We ran DFT (r2SCAN) on orthorhombic Sn2AlGaCo4 (space group Pmmm, #47) and found that its volume of the conventional unit cell is 106.8 Å³, its number of formula units Z is 1 and its volume per atom is 13.36 Å³.
When monoclinic Cu2SiSe3 (space group Cc, #9) is calculated with r²SCAN+rVV10, the conventional cell volume (24 atoms) is 489.8 Å³.
When W3MoTe8 (space group P-6m2) is calculated with rev-vdW-DF2, the cell volume is 305.2 Å³ and the number of formula units Z is 1.
We ran EAM (force field) on monoclinic Al5Cu2NiPt2 (space group Cm, #8) (remark: doubtful: it relaxed to a cell whose proportions differ from the given one's by over 8%) and found that its unit cell volume is 304.8 Å³, its number of atoms in the cell is 20 and its volume per atom is 15.24 Å³.
When tetragonal Ni5Rh3 (space group I-4m2, #119) is calculated with MACE-MPA-0 (machine-learned potential), the volume of the conventional unit cell is 197.3 Å³ and the number of atoms in the cell is 16.
When tetragonal TiS2 (space group P42/mnm, #136) is calculated with DFT (LDA), the unit cell volume (Z = 2) is 110.1 Å³.
When GaAlNAs (space group P3m1) is calculated with DFT (LDA), the volume of the unit cell (Z = 1) is 64.96 Å³.
We ran MACE-MPA-0 (machine-learned potential) on PdCu8 (space group I4/mmm) and found that its volume of the conventional unit cell is 224.1 Å³, its number of formula units Z is 2 and its volume per atom is 12.45 Å³.
We ran r²SCAN-L on hexagonal Pt3YB2 (space group P6/mmm, #191) and found that its unit-cell volume (Z = 1) is 85.59 Å³.
When HfZr3O8 (space group Amm2) is calculated with PET-OMAD-S (machine-learned potential), the conventional cell volume is 264.7 Å³ and the number of formula units Z is 2.
We ran DFT-PBEsol on orthorhombic CoVSi (space group Pnma, #62) and found that its unit cell volume is 141.3 Å³ and its number of formula units Z is 4.
We ran DFT (LDA) on hexagonal NbN (space group P-62m, #189) and found that its cell volume V is 66.35 Å³ and its number of atoms in the cell is 6.
When orthorhombic Au2RbKO4 (space group Amm2, #38) is calculated with DFT-PBEsol, the volume of the conventional unit cell (16 atoms) is 327.8 Å³ and the volume per atom is 20.49 Å³.
We ran DFT (LDA) on tetragonal Zn4CaSr5 (space group P4/mmm, #123) and found that its unit cell volume (10 atoms) is 293.6 Å³.
We ran optPBE-vdW on tetragonal InTiSc2N (space group P4/mmm, #123) and found that its unit-cell volume is 84.39 Å³ and its number of atoms in the cell is 5.
When tetragonal MgSrSF2 (space group P4mm, #99) is calculated with DFT (r2SCAN), the unit cell volume is 86.94 Å³ and the number of atoms in the cell is 5.